Computed values

When ScNbO4 [Pnc2, orthorhombic] (at 600 K) is calculated with r²SCAN, the cubic forces at classical thermal displacements percent of harmonic is 20, the four phonon percent of heat carrying phonons scattering is 6 and the tunnelling percent of conductivity is 20.
When ordered BeSn0.5Si0.5As2 [I-4, tetragonal] (at 300 K) is calculated with r²SCAN, the cubic forces at classical thermal displacements percent of harmonic is 15, the four phonon percent of heat carrying phonons scattering is 6 and the tunnelling percent of conductivity is 0.00.
When Zn3BeO4 [Pmn21] (at 600 K) is calculated with r²SCAN, the cubic forces at classical thermal displacements percent of harmonic is 27, the four phonon percent of heat carrying phonons scattering is 12 and the tunnelling percent of conductivity is 6.
We ran r²SCAN on Y6IrO12 [R-3, rhombohedral] (at 600 K) and found that its cubic forces at classical thermal displacements percent of harmonic is 20, its four phonon percent of heat carrying phonons scattering is 12 and its tunnelling percent of conductivity is 23.
When SrMg2Ga2N4 [Cm, monoclinic] (at 600 K) is calculated with r²SCAN, the cubic forces at classical thermal displacements percent of harmonic is 22, the four phonon percent of heat carrying phonons scattering is 12 and the tunnelling percent of conductivity is 8.
When Sc2S3 [Fddd, orthorhombic] (at 300 K) is calculated with r²SCAN, the cubic forces at classical thermal displacements percent of harmonic is 17, the four phonon percent of heat carrying phonons scattering is 4 and the tunnelling percent of conductivity is 7.
When BeBr2 [Ibam] (at 300 K) is calculated with r2SCAN+rVV10, the cubic forces at classical thermal displacements percent of harmonic is 20, the four phonon percent of heat carrying phonons scattering is 22 and the tunnelling percent of conductivity is 4.
When stannite Cu2MnSnSe4 (at 300 K) is calculated with r²SCAN, the cubic forces at classical thermal displacements percent of harmonic is 23, the four phonon percent of heat carrying phonons scattering is 18 and the tunnelling percent of conductivity is 2.
When NiNb2O6 [Pbcn] (at 600 K) is calculated with r2SCAN+U, the cubic forces at classical thermal displacements percent of harmonic is 20, the four phonon percent of heat carrying phonons scattering is 7 and the tunnelling percent of conductivity is 24.
We ran r²SCAN on Li3VO4 [Pnma] (at 300 K) and found that its cubic forces at classical thermal displacements percent of harmonic is 17, its four phonon percent of heat carrying phonons scattering is 7 and its tunnelling percent of conductivity is 5.
When AgCuSc2O4 [P-6m2] (at 300 K) is calculated with r²SCAN, the cubic forces at classical thermal displacements percent of harmonic is 18, the four phonon percent of heat carrying phonons scattering is 13 and the tunnelling percent of conductivity is 1.
We ran r2SCAN+U on Co7O2(AsO6)(AsO4) [Imma] (at 600 K) and found that its cubic forces at classical thermal displacements percent of harmonic is 22, its four phonon percent of heat carrying phonons scattering is 8 and its tunnelling percent of conductivity is 19.
When Ho(SeO3)Cl [Pnma] (at 300 K) is calculated with r²SCAN, the cubic forces at classical thermal displacements percent of harmonic is 16, the four phonon percent of heat carrying phonons scattering is 22 and the tunnelling percent of conductivity is 11.
When CsNdO2 [P63/mmc, hexagonal] (at 300 K) is calculated with r²SCAN, the cubic forces at classical thermal displacements percent of harmonic is 19, the four phonon percent of heat carrying phonons scattering is 11 and the tunnelling percent of conductivity is 3.
We ran r2SCAN+U on Ti2VO4 [Fdd2, orthorhombic] (at 600 K) and found that its cubic forces at classical thermal displacements percent of harmonic is 24, its four phonon percent of heat carrying phonons scattering is 6 and its tunnelling percent of conductivity is 14.
We ran r²SCAN on LuP3O9 [Cc, monoclinic] (at 300 K) and found that its cubic forces at classical thermal displacements percent of harmonic is 13.